First-principles data

formula & space group & functional & total magnetic moment [μB per formula unit] \\
\hline
MoCoB & P-62m & TPSS & 0.31 \\
OsY2Si2 & C2/m & DFT-r2SCAN & 0.21 \\
SrS2 & I4/mcm & DFT-r2SCAN & 0.00 \\
barium diiodide & Fm-3m & DFT-r2SCAN & 0.00 \\
As2O3 & P21 & r2SCAN+D4 & 0.00 \\
Zn3Fe2 & I4/mmm & r2SCAN+rVV10 & 5.24 \\
PtNiCs4As4 & C2/m & DFT-r2SCAN & 0.00 \\
In2AgSr3Ba3 & P-62m & DFT-r2SCAN & 1.31 \\